Computed values

1. 12H-Ba<sub>6</sub>Mn<sub>2</sub>Na<sub>2</sub>O<sub>17</sub>Ru<sub>2</sub>: r2SCAN+U energy above hull (E<sub>hull</sub>) 0.0 meV atom⁻¹, ρ 5.54 g/cm3
2. magnesium zinc arsenide (Mg<sub>2</sub>ZnAs<sub>2</sub>) (No. 72): r²SCAN energy above hull (E<sub>hull</sub>) 83 meV atom⁻¹, cohesive energy 2.66 eV/atom, ρ 4.44 g/cm3
3. thallium copper zirconium fluoride (TlCuZrF<sub>7</sub>) (No. 63): r2SCAN+U energy above hull (E<sub>hull</sub>) 29 meV atom⁻¹, ρ 5.55 g/cm3, energy of formation including the spin-orbit interaction -2.970 eV/atom
4. Ag<sub>2</sub>BaEuF<sub>2</sub>Te<sub>2</sub> (No. 99): r²SCAN energy above hull (E<sub>hull</sub>) 19 meV atom⁻¹, cohesive energy 4.16 eV/atom, ρ 6.99 g/cm3, energy of formation including the spin-orbit interaction -2.126 eV/atom
5. silver iron chloride (AgFe<sub>2</sub>Cl<sub>8</sub>) (No. 12): r2SCAN+U+rVV10 energy above hull (E<sub>hull</sub>) 72 meV atom⁻¹, ρ 2.95 g/cm3
6. tin vanadium chloride (SnVCl<sub>6</sub>) (No. 163): r2SCAN+U+rVV10 energy above hull (E<sub>hull</sub>) 0.0 meV atom⁻¹, ρ 3.18 g/cm3, energy of formation including the spin-orbit interaction -1.338 eV/atom
7. bismuth cadmium plutonium oxide (BiCdPuO<sub>6</sub>) (No. 163): r2SCAN+U energy above hull (E<sub>hull</sub>) 179 meV atom⁻¹, ρ 8.36 g/cm3
8. strontium lead plutonium oxide (SrPb<sub>2</sub>PuO<sub>6</sub>) (No. 12): r²SCAN energy above hull (E<sub>hull</sub>) 61 meV atom⁻¹, cohesive energy 5.03 eV/atom, ρ 8.17 g/cm3, energy of formation including the spin-orbit interaction -2.249 eV/atom
9. ammonium hexachloroplatinate(IV) (No. 225): r2SCAN+rVV10 energy above hull (E<sub>hull</sub>) 5 meV atom⁻¹, cohesive energy 3.24 eV/atom, ρ 3.21 g/cm3, energy of formation including the spin-orbit interaction -0.753 eV/atom; vs measured: density 3065 kg/m³ (293 K), formation enthalpy -992 kJ/mol, or -0.605 eV/atom (298 K)
10. Sr3Se2S (P-3m1): r2SCAN+rVV10 energy above hull (E<sub>hull</sub>) 5 meV atom⁻¹, cohesive energy 4.80 eV/atom, ρ 4.28 g/cm3
11. CsCuPSe<sub>3</sub> (No. 14): r2SCAN+rVV10 energy above hull (E<sub>hull</sub>) 0.0 meV atom⁻¹, cohesive energy 3.40 eV/atom, ρ 4.62 g/cm3
12. MgS (R3m): r²SCAN energy above hull (E<sub>hull</sub>) 25 meV atom⁻¹, cohesive energy 3.98 eV/atom, ρ 2.06 g/cm3; vs measured: MgS (Fm-3m): cohesive energy 4 eV per atom (from formation heats), density 2.7 g/cm³
13. ZrTiS4 (C2/m): r2SCAN+rVV10 energy above hull (E<sub>hull</sub>) 24 meV atom⁻¹, cohesive energy 5.50 eV/atom, ρ 3.51 g/cm3
14. chlorothiodithiazyl chloride (No. 4): r2SCAN+rVV10 energy above hull (E<sub>hull</sub>) 297 meV atom⁻¹, cohesive energy 2.93 eV/atom, ρ 2.21 g/cm3
15. barium cadmium fluoride (BaCd<sub>2</sub>F<sub>6</sub>) (No. 162): r²SCAN energy above hull (E<sub>hull</sub>) 64 meV atom⁻¹, cohesive energy 4.04 eV/atom, ρ 4.82 g/cm3
16. Tl2MnCl6 (Fm-3m): r2SCAN+U+rVV10 energy above hull (E<sub>hull</sub>) 46 meV atom⁻¹, ρ 5.04 g/cm3, energy of formation including the spin-orbit interaction -1.113 eV/atom
17. lithium scandium hafnium sulfide (LiScHfS<sub>4</sub>) (No. 74): r²SCAN energy above hull (E<sub>hull</sub>) 0.0 meV atom⁻¹, cohesive energy 5.34 eV/atom, ρ 4.02 g/cm3, energy of formation including the spin-orbit interaction -1.937 eV/atom
18. C<sub>16</sub>H<sub>14</sub>INS (No. 2): r2SCAN+rVV10 energy above hull (E<sub>hull</sub>) 187 meV atom⁻¹, cohesive energy 5.01 eV/atom, ρ 1.76 g/cm3, energy of formation including the spin-orbit interaction 0.000 eV/atom
19. barium manganese selenide (Ba<sub>2</sub>MnSe<sub>3</sub>) (No. 63): r2SCAN+rVV10 energy above hull (E<sub>hull</sub>) 79 meV atom⁻¹, cohesive energy 4.53 eV/atom, ρ 4.87 g/cm3
20. C<sub>10</sub>H<sub>4</sub>I<sub>2</sub>O<sub>3</sub> (No. 2): r2SCAN+rVV10 energy above hull (E<sub>hull</sub>) 328 meV atom⁻¹, cohesive energy 5.27 eV/atom, ρ 2.83 g/cm3, energy of formation including the spin-orbit interaction -0.116 eV/atom
21. HgNpO<sub>8</sub>Te<sub>2</sub> (No. 12): r2SCAN+rVV10 energy above hull (E<sub>hull</sub>) 8 meV atom⁻¹, cohesive energy 4.45 eV/atom, ρ 7.31 g/cm3, energy of formation including the spin-orbit interaction -1.658 eV/atom
22. TbErAg2Se4 (Cmm2): r²SCAN (remark: 4f levels left out) energy above hull (E<sub>hull</sub>) 0.0 meV atom⁻¹, ρ 7.32 g/cm3
23. Ca2AgSbSe4 (P2/m): r2SCAN+rVV10 energy above hull (E<sub>hull</sub>) 102 meV atom⁻¹, cohesive energy 3.83 eV/atom, ρ 5.22 g/cm3, energy of formation including the spin-orbit interaction -1.176 eV/atom
24. YAgSnS3 (P21/m): r²SCAN energy above hull (E<sub>hull</sub>) 110 meV atom⁻¹, cohesive energy 4.28 eV/atom, ρ 4.89 g/cm3, energy of formation including the spin-orbit interaction -1.093 eV/atom
25. Fe<sub>7</sub>GaAl<sub>4</sub> intermetallic (No. 164): r²SCAN energy above hull (E<sub>hull</sub>) 46 meV atom⁻¹, cohesive energy 4.33 eV/atom, ρ 6.27 g/cm3
26. sodium yttrium manganese oxide (Na<sub>3</sub>Y<sub>2</sub>MnO<sub>6</sub>) (No. 12): r2SCAN+U energy above hull (E<sub>hull</sub>) 71 meV atom⁻¹, ρ 4.32 g/cm3
27. rubidium yttrium actinium oxide (Rb<sub>3</sub>YAc<sub>2</sub>O<sub>6</sub>) (No. 12): r²SCAN energy above hull (E<sub>hull</sub>) 17 meV atom⁻¹, cohesive energy 5.34 eV/atom, ρ 6.23 g/cm3, energy of formation including the spin-orbit interaction -2.799 eV/atom
28. dialuminum triselenide (No. 156): r2SCAN+rVV10 energy above hull (E<sub>hull</sub>) 22 meV atom⁻¹, cohesive energy 4.09 eV/atom, ρ 4.21 g/cm3; vs measured: Al2Se3 (phase not stated): cohesive energy 3.93 eV per atom (heats of formation); Al2Se3 (α): density 3.91 g/cm³
29. PbCu2GeS4 (I-42m): r²SCAN energy above hull (E<sub>hull</sub>) 66 meV atom⁻¹, cohesive energy 3.71 eV/atom, ρ 5.30 g/cm3, energy of formation including the spin-orbit interaction -0.387 eV/atom
30. C12H8F2N2 (P21/c): r2SCAN+rVV10 energy above hull (E<sub>hull</sub>) 378 meV atom⁻¹, cohesive energy 5.21 eV/atom, ρ 1.55 g/cm3
31. BaInO<sub>6</sub>SbSr (No. 216): r²SCAN energy above hull (E<sub>hull</sub>) 24 meV atom⁻¹, cohesive energy 4.97 eV/atom, ρ 6.67 g/cm3, energy of formation including the spin-orbit interaction -2.387 eV/atom
32. francium chloride (FrCl<sub>5</sub>) (No. 12): r2SCAN+rVV10 energy above hull (E<sub>hull</sub>) 0.0 meV atom⁻¹, ρ 3.60 g/cm3, energy of formation including the spin-orbit interaction -0.950 eV/atom